Task: estimate the PET-MAD-S 1.6 (machine-learned potential) result for CoGe2 (Cmce) (-1.5% biaxial strain in the (100) plane).
Answer: lowest optical phonon at the zone centre (negative if imaginary) 117.0 cm⁻¹

Task: estimate the PET-OMat-S (machine-learned potential) result for GaAl6P3As4 (C2/m).
Answer: lowest optical phonon at the zone centre (negative if imaginary) 55.87 cm⁻¹

Task: estimate the r2SCAN meta-GGA result for PbCrF6 (R-3m) (remark: doubtful: the run may have ended in a false, metastable or unconverged electronic or spin state).
Answer: lowest optical phonon at the zone centre (negative if imaginary) -697.6 cm⁻¹

Q: What does r2SCAN meta-GGA give for Al$_{3}$Ga$_{2}$P$_{3}$As$_{2}$ (Imm2) (external pressure of 1 GPa)?
A: The lowest optical phonon at the zone centre (negative if imaginary) is 84.04 cm⁻¹, the mean electronic relative permittivity is 8.507 and the long-wavelength refractive index (mean over directions) is 2.917.

Task: estimate the r2SCAN+rVV10 result for PtMnTe4 (P2/m) (remark: not the ground state).
Answer: lowest optical phonon at the zone centre (negative if imaginary) 69.30 cm⁻¹

Q: What does DFT (PBEsol) give for cubic hafnium oxide?
A: The lowest optical phonon at the zone centre (negative if imaginary) is 248.2 cm⁻¹.

Q: What does PET-OMAD-S (machine-learned potential) give for TlBa$_{2}$SbO$_{6}$ (I4/m) (external pressure of 4 GPa)?
A: The lowest optical phonon at the zone centre (negative if imaginary) is 45.02 cm⁻¹.

Task: estimate the DFT (PBEsol) result for Zr$_{3}$ScN (Pm$\bar{3}$m).
Answer: lowest optical phonon at the zone centre (negative if imaginary) 148.7 cm⁻¹

Q: What does DFT-LDA give for Ga$_{2}$Zr (P6/mmm) ([0001], [11$\bar{2}$0] shear strain component = +1.5%)?
A: The lowest optical phonon at the zone centre (negative if imaginary) is -26.35 cm⁻¹.

Q: What does r2SCAN meta-GGA give for wurtzite cadmium sulfide?
A: The lowest optical phonon at the zone centre (negative if imaginary) is 42.30 cm⁻¹, the mean electronic relative permittivity is 5.401 and the long-wavelength refractive index (mean over directions) is 2.324.
Measurements on it find an electronic permittivity of 5.26 and a refractive index of 2.529 (wurtzite).

Task: estimate the PET-OMat-S (machine-learned potential) result for AlInAu$_{2}$Pd$_{2}$Ti$_{2}$ (P$\bar{4}$m2).
Answer: lowest optical phonon at the zone centre (negative if imaginary) 26.66 cm⁻¹

Task: estimate the DFT (PBEsol) result for AuPt (R$\bar{3}$m) (in the PtPd lattice).
Answer: lowest optical phonon at the zone centre (negative if imaginary) 87.44 cm⁻¹

Task: estimate the r2SCAN meta-GGA result for InRhMn$_{2}$ (F$\bar{4}$3m) (remark: not the ground state).
Answer: lowest optical phonon at the zone centre (negative if imaginary) 141.5 cm⁻¹

Q: What does SevenNet-l3i5 (machine-learned potential) give for AlGaHgSc (Pmmm)?
A: The lowest optical phonon at the zone centre (negative if imaginary) is 65.86 cm⁻¹.

Task: estimate the HSEsol result for CaNb2Pt2 (I4/mmm).
Answer: lowest optical phonon at the zone centre (negative if imaginary) 75.32 cm⁻¹

Q: What does HSE06 hybrid DFT give for TiIrPdCu (F-43m)?
A: The lowest optical phonon at the zone centre (negative if imaginary) is 153.3 cm⁻¹.